RbKMg2F6 (rubidium potassium magnesium fluoride) (space group Fm-3m) was studied in PBEsol, where its n_e − n_o equals 0.000.

Rb4ICl3 (space group Pm-3m) was studied in PBE, where its n_e − n_o equals 0.000.